[DFT (PBEsol)] orthorhombic Rb2GeClI2Br [Immm, no. 71]: bulk modulus B0 = 17 GPa